Calculated properties

tetragonal SrAsSe2F in P4/nmm by r²SCAN+rVV10 => quadrupole coupling size (As) 67.4 MHz, highest NQR line (As) 33.7 MHz, field gradient Vzz (F) 1.54 ×10²¹ V/m², field gradient's asymmetry (F) 0.00
monoclinic NaTlCo2Cl6 in C2/c by r²SCAN+U+rVV10 => energy above hull 88 meV/atom, density 3.43 g/cm³, formation energy with spin-orbit coupling -1.188 eV/atom
amorphous Si67Al33 oxide by r²SCAN+rVV10 (remark: a learned potential made the glass) => density 2.30 g/cm³
C8H7ClO2S in P21/c by r²SCAN+rVV10 => mean electron mass 2.10 m_e
tetragonal ordered YIn0.8Al0.2 in P4/mmm by r2SCAN meta-GGA => resistivity times mean free path along worst axis 37.9 ×10⁻¹⁶ Ω m²
orthorhombic Sr3Zn4Si4 in Immm by r2SCAN meta-GGA => states at the Fermi level 0.29 per eV per atom
NaCl-type barium polonide by r2SCAN meta-GGA => net moment 0.00 μB/atom
rhombohedral KNaLi4Sb2 in R-3m by r²SCAN+rVV10 => volume 22.5 Å³/atom
monoclinic VN2F4 in P2/m by r²SCAN+U+rVV10 => elastic constant (C46) 2.7 GPa
Ba2Cd2As3 in C2/m by HSE06 with spin–orbit coupling => undoped Seebeck coefficient (600 K) -61 μV/K, undoped Seebeck coefficient (900 K) -34 μV/K
orthorhombic Rh3NiGa2 in Cmmm by SevenNet-l3i5 (machine-learned potential) => shear modulus (Hill average) 46.51 GPa, Young's modulus (Hill average) 129.6 GPa, Poisson's ratio (Hill average) 0.393, longitudinal speed of sound in a polycrystal 5.038 km/s, transverse speed of sound in a polycrystal 2.118 km/s, elastic Debye temperature 299.3 K
tetragonal Ag2MgGeS4 in I-4, Li_Mg, in the growth that favours it most by r²SCAN with HSE06 band edges (remark: further charges may be stable) => formation energy with Fermi level at valence band top (charge +1) 1.18 eV, formation energy with Fermi level at valence band top (charge 0) 0.69 eV, formation energy with Fermi level at valence band top (charge -1) 1.20 eV
hexagonal Cs3In2Br9 in P63/mmc by r²SCAN+rVV10 => gap slope with pressure -112 meV/GPa, calculated gap slope with log volume 1.72 eV, calculated least direct gap slope with log volume 1.72 eV, hydrostatic bulk modulus 15.4 GPa
amorphous Zr0.82Sc0.18Ox by r²SCAN+rVV10 (remark: a learned potential made the glass; this method failed its lab check; its conductivities tend to be low) => Allen-Feldman thermal conductivity (600 K) 1.27 W/(m K)
orthorhombic Cd4OS3 in Pmn21, free holes by r²SCAN with spin–orbit coupling (remark: The undoped crystal's own electrons and holes change the coefficient by 10 μV/K or more up to 10¹⁸ per cm³ at 900 K, and the second set's often at heavier doping and lower temperature too. Those values hang on the gap, and on giving electrons and holes the same relaxation time. r2SCAN usually makes a gap too narrow. HSE06 gives these bands a gap of 1.77 eV) => highest power factor over relaxation time (with a coefficient of at least 100 microvolt per K, 300 K) 11 ×10¹⁰ W/(m K² s)
cubic ordered Ba0.25Sr0.75O in Pm-3m by r2SCAN meta-GGA => calculated band gap 2.93 eV
monoclinic Ba2Y2O5 in C2/m by MVS => calculated band gap 3.47 eV
rhombohedral CoPt2Sn4 in R-3m by r2SCAN meta-GGA => field gradient Vzz (Co) 3.05 ×10²¹ V/m², field gradient's asymmetry (Co) 0.86, quadrupole coupling size (Co) 31.0 MHz, highest NQR line (Co) 6.11 MHz
film of LaGa2 on Ge(110) by r²SCAN with HSE06 band edges (remark: this method failed its lab check) => electron barrier 0.45 eV, hole barrier 0.20 eV
MoxW1−xS2 (x = 0.5)/PtSe2 vdW heterojunction by r²SCAN+rVV10 => binding energy 15.95 meV/Å², spacing 3.412 Å, interface dipole 0.034 eV
Pd12AuB4 in Im-3 by r2SCAN meta-GGA => field gradient's asymmetry (B) 0.00, quadrupole coupling size (B) 0.198 MHz, highest NQR line (B) 0.099 MHz
amorphous Si0.64Sc0.27Y0.09O1.82 by a learned potential => density 2.828 g/cm³, number density 71.435 atoms/nm³, mean coordination of the cations 4.637
Sr3VSi2O8 in P-3m1 by r²SCAN+U => hole mass (in the ab plane) 5.1 m_e
trigonal SrPbZn2O2S2 in P3m1 by r²SCAN shifted to the HSE06 gap => refractive index at long wavelengths 2.30, electronic permittivity 5.27, refractive index at 589 nm 2.41, birefringence at long wavelengths 0.109, birefringence at 589 nm 0.128, Abbe number 14